Calculated properties

According to r²SCAN+rVV10, Tl₄V₂O₇ (thallium pyrovanadate) (P3̄m1) has a cell volume V (Z = 1) of 230.0 Å³ and a volume per atom of 17.69 Å³.

At the DFT-PBEsol level, Mg₂Pt₉Ir intermetallic (P4/mmm) shows a cell volume V (Z = 1) of 178.9 Å³.

According to MEAM (force field), MnFe₂ intermetallic (Fmmm) has a cell volume V of 142.7 Å³, a number of formula units Z of 4 and a volume per atom of 11.89 Å³.

At the DFT-PBEsol level, FeGe₂ (iron digermanide) (P4/mmm) shows a cell volume V of 42.33 Å³, a number of atoms in the cell of 3 and a volume per atom of 14.11 Å³.

At the non-SCC DFTB (tight binding) level, α-cristobalite silica shows a cell volume V (12 atoms) of 162.2 Å³.

According to DFT (r2SCAN), zirconium iridium phosphide (Zr₂IrP) (P2₁/m) has a cell volume V of 145.5 Å³ and a number of atoms in the cell of 8.

According to DFT (r2SCAN), FePd₈In₂ intermetallic (Immm) has a cell volume V (22 atoms) of 359.3 Å³.

According to DFT (r2SCAN), AuBr₂Cl₂Na₅ (C2/m) has a cell volume V (20 atoms) of 488.8 Å³.

At the r²SCAN0 level, CsAlO2 (I4/mmm) shows a cell volume V (Z = 8) of 566.1 Å³.

At the rSCAN level, Pb2Zn2SeSTe2 (P3m1) (remark: doubtful: the cell isn't fully relaxed) shows a cell volume V of 263.7 Å³ and a number of formula units Z of 1.

At the r²SCAN+D4 level, Bi₅La₃O₈Te₄ (P4mm) shows a cell volume V of 416.6 Å³ and a number of formula units Z of 1.

According to DFT (r2SCAN), V6Si5 (Ibam) has a cell volume V (Z = 4) of 568.9 Å³ and a volume per atom of 12.93 Å³.